Simulation summary

With DFT (r2SCAN), we obtain for InTaRh2 (space group P4/mmm) a calculated band gap including spin-orbit coupling of 0.00 eV.
Calculations on Al2InIr2NiTi3 (space group Amm2) with DFT (r2SCAN) yield a calculated band gap including spin-orbit coupling of 0.00 eV.
With hybrid DFT (HSE06), we obtain for Ba4NaSb3O12 (space group Im-3m) a calculated band gap including spin-orbit coupling of 3.58 eV.
With hybrid DFT (HSE06), we obtain for PbHgNa2 (space group Cmcm) a calculated band gap including spin-orbit coupling of 0.00 eV.